Simulation summary

With r²SCAN, we obtain for Mn$_{14}$CoRu (space group Cmmm, orthorhombic) an energy above hull of 27 meV/atom, a cohesive energy of 3.57 eV/atom, a states at Fermi level of 0.51 per eV per atom, an unenhanced Sommerfeld coefficient of 19.2 mJ/(mol K²) and a density of 6.80 g/cm³.

Calculations on Ti$_{4}$Ta$_{2}$Au$_{3}$C$_{3}$ (space group C2/c, monoclinic) with r²SCAN yield an energy above hull of 51 meV/atom, a cohesive energy of 6.33 eV/atom, a states at Fermi level of 0.42 per eV per atom, an unenhanced Sommerfeld coefficient of 11.9 mJ/(mol K²), a density of 11.55 g/cm³ and a formation energy with spin-orbit coupling of -0.697 eV/atom.